First-principles data

Q: What does HSE06+D3 give for monoclinic TlBi4In6GaS18 (Pm)?
A: The cell volume is 665.7 Å³, the number of atoms in the cell is 30 and the volume per atom is 22.19 Å³.

Q: What does r2SCAN meta-GGA give for rock-salt BaPo?
A: The cell volume is 373.4 Å³ and the number of atoms in the cell is 8.

Q: What does PET-OMat-S (machine-learned potential) give for tetragonal GeBi2Te4 (I-4m2)?
A: The cell volume is 479.1 Å³ and the number of formula units Z is 2.

Task: estimate the BLYP result for rhombohedral Sr3BiO6 (R-3).
Answer: cell volume (hexagonal axes) 535.7 Å³ and number of formula units Z 3

Task: estimate the DFT (PBEsol) result for orthorhombic ordered SnSe0.75Te0.25 (Pmmm).
Answer: cell volume (8 atoms) 220.2 Å³ and volume per atom 27.52 Å³

Task: estimate the r2SCAN meta-GGA result for tetragonal In2GaBP4 (I-42m).
Answer: cell volume (Z = 2) 323.7 Å³ and volume per atom 20.23 Å³

Task: estimate the LAK result for monoclinic AgAlSeTe (Cc).
Answer: cell volume (Z = 4) 464.5 Å³ and volume per atom 29.03 Å³

Task: estimate the r2SCAN+rVV10 result for monoclinic RbAgPu2Cl8 (P2/m).
Answer: cell volume (12 atoms) 360.0 Å³

Task: estimate the MACE-MPA-0+D3(BJ) (machine-learned potential) result for MgZnO2 (P-4m2).
Answer: cell volume (4 atoms) 47.83 Å³ and volume per atom 11.96 Å³

Task: estimate the r2SCAN meta-GGA result for Ho5Al4 (P63/mcm).
Answer: cell volume (Z = 2) 440.3 Å³

Task: estimate the r2SCAN+SOC result for TaNb2Ru6Pt3 (C2/m).
Answer: cell volume 353.9 Å³ and number of formula units Z 2

Q: What does PET-OMat-S (machine-learned potential) give for tetragonal CdMnTe2 (I-42d) (remark: not the ground state)?
A: The cell volume (Z = 4) is 543.6 Å³ and the volume per atom is 33.97 Å³.

Q: What does r2SCAN meta-GGA give for orthorhombic Cs2BeF4 (Pnma)?
A: The cell volume (28 atoms) is 535.1 Å³.

Q: What does DFT (PBEsol) give for CaZrV2O8 (I-4m2)?
A: The cell volume is 299.3 Å³ and the number of formula units Z is 2.

Task: estimate the r2SCAN meta-GGA result for K2U3O8(TeO3)2 (P-1).
Answer: cell volume 358.7 Å³ and number of atoms in the cell 21

Task: estimate the PET-MAD-S 1.6 (machine-learned potential) result for monoclinic InSbS2 (P2/m).
Answer: cell volume (8 atoms) 206.7 Å³

Task: estimate the PET-MAD-S 1.6 (machine-learned potential) result for monoclinic Mg2SnGeAs2P2 (C2).
Answer: cell volume 398.8 Å³ and number of formula units Z 2

Q: What does HSE12s give for rhombohedral Ta2V3Fe (R-3m)?
A: The cell volume (hexagonal axes) is 254.7 Å³ and the number of formula units Z is 3.

Q: What does DFT (PBEsol) give for monoclinic SrAuS2 (C2/m)?
A: The cell volume (Z = 4) is 384.8 Å³.

Q: What does TM give for hexagonal UZnGa (P63/mmc)?
A: The cell volume (Z = 2) is 106.2 Å³.

Q: What does HSE06 hybrid DFT give for hexagonal YAgO2 (P63/mmc)?
A: The cell volume is 132.1 Å³ and the number of formula units Z is 2.

Task: estimate the r2SCAN+rVV10 result for FeScGeSe5 (P-1).
Answer: cell volume (48 atoms) 1123 Å³ and volume per atom 23.39 Å³

Q: What does r2SCAN meta-GGA give for orthorhombic YCoIn4 (Pmma)?
A: The cell volume (Z = 2) is 259.7 Å³.

Task: estimate the r2SCAN meta-GGA result for trigonal CaScCu2Si2 (P-3m1).
Answer: cell volume (Z = 1) 105.6 Å³ and volume per atom 17.60 Å³

Q: What does DFT (PBEsol) give for rhombohedral Ag3Al4 (R-3m)?
A: The cell volume (hexagonal axes, 21 atoms) is 342.3 Å³ and the volume per atom is 16.30 Å³.

Q: What does r2SCAN meta-GGA give for Cs3RbNa2Sb2 (P3m1)?
A: The cell volume (8 atoms) is 359.5 Å³.

Task: estimate the PET-OMat-S (machine-learned potential) result for hexagonal FeCrGe (P63/mmc).
Answer: cell volume (6 atoms) 78.53 Å³

Task: estimate the BLYP result for orthorhombic Ga (Cmce).
Answer: cell volume (8 atoms) 180.5 Å³ and volume per atom 22.56 Å³

Q: What does r2SCAN+U give for trigonal K3CrW2O9 (P-3m1)?
A: The cell volume is 178.9 Å³ and the number of formula units Z is 1.

Task: estimate the rev-vdW-DF2 result for trigonal Li2ZrBr6 (P-31m).
Answer: cell volume 239.7 Å³, number of formula units Z 1 and volume per atom 26.63 Å³

Q: What does SevenNet-0 (machine-learned potential) give for trigonal Si3CGe2 (P3m1)?
A: The cell volume is 103.2 Å³ and the number of formula units Z is 1.

Task: estimate the DFT (PBEsol) result for B2 ScAl (Pm-3m).
Answer: cell volume (2 atoms) 37.40 Å³